DFT results

| Crystal | Symmetry | Theory | Remark | Result |
|---|---|---|---|---|
| BaZnSbTe<sub>4</sub> | Pm | DFT (r2SCAN) | - | net moment per formula unit 0.00 μB |
| Ba<sub>2</sub>GdInSe<sub>5</sub> | Cmc2<sub>1</sub> | optB86b-vdW | in its own antiferromagnetic order | net moment per formula unit 0.00 μB |
| CrB | Cmcm | DFT (r2SCAN) | - | magnetic moment 0.00 μB/formula unit |
| V<sub>4</sub>WGaC<sub>4</sub> | P-6m2 | DFT (r2SCAN) | - | total spin moment 0.00 μB per formula unit |
| Hf<sub>2</sub>Ge<sub>2</sub>SbTe | P4mm | DFT (r2SCAN) | - | total spin moment per formula unit 0.00 μB |
| B2 TiCo | - | SCAN | - | net moment per formula unit 0.89 μB |
| CoCr<sub>2</sub>SnO<sub>6</sub> | R3 | hybrid DFT (HSE06) | another spin order may be lower | net moment 3.0 μB per formula unit |
| WGa<sub>15</sub>Si<sub>8</sub>Te<sub>8</sub> | C2 | r2SCAN+rVV10 | the magnetic order is undecided | total spin moment 1.00 μB/formula unit |
| GeV<sub>2</sub>S<sub>5</sub> | C222 | r2SCAN+rVV10 | - | total magnetic moment 0.00 μB/formula unit |
| RbSc<sub>2</sub>ThTe<sub>2</sub> | P4/mmm | DFT (r2SCAN) | - | magnetic moment 0.00 μB/formula unit |
| hexagonal barium thorium magnesium phosphide BaTh10MgP12 | P63/mmc | DFT (r2SCAN) | - | magnetic moment 0.00 μB per formula unit |
| MnRh5Zn2 | I4/mmm | DFT (r2SCAN) | - | net moment per formula unit 0.00 μB |